Computed values

crystal	space group	method	result
monoclinic SrMg5Te5Se	Cm, #8	HSE06	unit cell volume (Z = 2) 644.5 Å³
triclinic Ba3Sn3N4	P-1, #2	r2SCAN	unit-cell volume 511.0 Å³; number of atoms in the cell 20
Mo4As3P	Pm	HSEsol	volume of the unit cell 121.3 Å³; number of atoms in the cell 8
orthorhombic Y3Si2C2	Cmmm, #65	PBE	volume of the conventional unit cell (Z = 2) 262.5 Å³; volume per atom 18.75 Å³
tetragonal NdSn2Pb	P4/mmm, #123	PET-OMat-S (machine-learned potential)	cell volume 113.4 Å³; number of formula units Z 1; volume per atom 28.34 Å³
covellite CuS	P63/mmc	r²SCAN+D3(BJ)	volume of the conventional unit cell 197.2 Å³; number of formula units Z 6
rhombohedral WMoO6	R3m, #160	mBEEF	unit-cell volume (hexagonal axes) 340.2 Å³; number of formula units Z 3
PoSbBr	P3m1	r²SCAN+D3(BJ)	cell volume V (Z = 1) 101.5 Å³; volume per atom 33.82 Å³
orthorhombic Ti3Si	Cmcm, #63	PET-OMat-S (machine-learned potential)	cell volume V 249.3 Å³; number of formula units Z 4
NiPtAl2	P4/mmm	HSE06	conventional cell volume (Z = 1) 52.81 Å³; volume per atom 13.20 Å³
monoclinic CaBiO2Cl	P2_1/m, #11	HSE06	cell volume 199.8 Å³; number of formula units Z 2
BeO	F-43m	rSCAN	unit cell volume 54.49 Å³; number of atoms in the cell 8
tetragonal Zn4SSe3	I-42m, #121	PET-OMat-S (machine-learned potential)	cell volume 363.6 Å³; number of formula units Z 2
trigonal Sn3SSe4Te	P3m1, #156	PBE+D3(BJ)	cell volume V (Z = 1) 232.7 Å³; volume per atom 25.86 Å³
KAg2AsO4	I-42m	r²SCAN+rVV10	unit cell volume 239.4 Å³; number of formula units Z 2
tetragonal LaCoSi	P4/nmm, #129	CHGNet 0.3.0 (machine-learned potential)	unit cell volume (Z = 2) 119.8 Å³; volume per atom 19.97 Å³
triclinic Mn4GaAl	P-1, #2	r2SCAN	volume of the unit cell (6 atoms) 86.34 Å³
monoclinic BiSbAlS4I	Cm, #8	rVV10	unit cell volume 415.8 Å³; number of atoms in the cell 16
cubic TiTa6MnFe8Sb8	F-43m, #216	r2SCAN	cell volume V (96 atoms) 1656 Å³
cubic BaTiIrGa	F-43m, #216	PET-OMAD-S (machine-learned potential)	volume of the conventional unit cell (16 atoms) 302.4 Å³; volume per atom 18.90 Å³
Ba3EuTi4O10	I4/mmm	r2SCAN	unit cell volume 507.8 Å³; number of atoms in the cell 36; volume per atom 14.10 Å³
Y3Zn11	Immm	r2SCAN	conventional cell volume 487.8 Å³; number of atoms in the cell 28
cubic V3AlH	Pm-3m, #221	r²SCAN+rVV10	unit-cell volume 56.25 Å³; number of formula units Z 1; volume per atom 11.25 Å³
tetragonal BaSr2MgBi2O	I4mm, #107	MACE-MPA-0 (machine-learned potential)	unit cell volume 474.0 Å³; number of formula units Z 2
rhombohedral AgBiSn2Se4	R-3m, #166	r²SCAN+rVV10	volume of the unit cell (hexagonal axes, 24 atoms) 621.4 Å³; volume per atom 25.89 Å³
orthorhombic germanium disulfide	-	SCAN	unit-cell volume 1897 Å³; number of atoms in the cell 72; volume per atom 26.35 Å³
tetragonal Mn6Hg2CN	P4/mmm, #123	MACE-MPA-0 (machine-learned potential)	cell volume 128.7 Å³; number of formula units Z 1
trigonal Se	P3221	optB88-vdW	volume of the unit cell 80.65 Å³; number of atoms in the cell 3
cubic FeTi2S4	F-43m, #216	PET-OMat-S (machine-learned potential)	unit-cell volume 1004 Å³; number of formula units Z 8
Pt5Ag3	Amm2	r2SCAN	unit cell volume (16 atoms) 254.0 Å³
monoclinic NbAl	C2/m, #12	r2SCAN	cell volume 66.70 Å³; number of formula units Z 2; volume per atom 16.68 Å³
tetragonal discandium carbide	I4_1/amd, #141	r²SCAN+D3(BJ)-ATM	unit-cell volume (12 atoms) 206.4 Å³